rhombohedral Hg$_3$IrO$_6$(3$\bar{2}$$\bar{1}$2) slab (R$\bar{3}$) by DFT-r2SCAN => work function φ 5.97 eV
orthorhombic Hf$_2$TiN(103) slab (Immm) by DFT-r2SCAN => work function φ 3.74 eV
tetragonal Ba$_4$Sc$_3$O$_{10}$(001) slab (I4/mmm), top layer O, then Ba by DFT-r2SCAN => work function φ 4.19 eV
triclinic SrP$_{15}$(001) slab (P$\bar{1}$), top layer P, then 2 P by r²SCAN+rVV10 => work function φ 4.14 eV